DFT results

Task: estimate the PBEsol+DMFT result for Mg4PtRh [Cmmm].
Answer: largest persistent d-electron local moment in the paramagnet 0.042 μB, largest instantaneous d-shell moment m$_{inst}$ 0.943 μB and quasiparticle mass enhancement 1/Z 1.038

Task: estimate the PBEsol+DMFT result for tetragonal BNaO$_4$Ti [I-4].
Answer: largest persistent d-electron local moment in the paramagnet 0.005 μB and largest instantaneous d-shell moment m$_{inst}$ 1.215 μB

Q: What does PBEsol+DMFT give for monoclinic As$_2$BiNi$_2$Sb [P2$_1$] (cell parameters taken from Pt$_2$BiSbAs$_2$)?
A: The largest persistent d-electron local moment in the paramagnet is 0.046 μB, the largest instantaneous d-shell moment m$_{inst}$ is 1.029 μB and the quasiparticle mass enhancement 1/Z is 1.140.

Q: What does PBEsol+DMFT give for rhombohedral H$_6$Na$_3$V [R-3]?
A: The largest persistent d-electron local moment in the paramagnet is 2.133 μB and the largest instantaneous d-shell moment m$_{inst}$ is 2.406 μB.

Q: What does PBEsol+DMFT give for a neutral Ba vacancy (V$_{Ba}$) in tetragonal BaFeP$_2$Rh [I-4m2] (calculated in a cell of 25 atoms)?
A: The largest persistent d-electron local moment in the paramagnet is 0.166 μB and the largest instantaneous d-shell moment m$_{inst}$ is 1.754 μB.

Task: estimate the PBEsol+DMFT result for an O-for-N substitution (O$_{N}$) (site 4 of 4) in monoclinic Hf$_5$N$_6$Ti [P2/m] (1 out of 12).
Answer: largest persistent d-electron local moment in the paramagnet 0.147 μB and largest instantaneous d-shell moment m$_{inst}$ 1.461 μB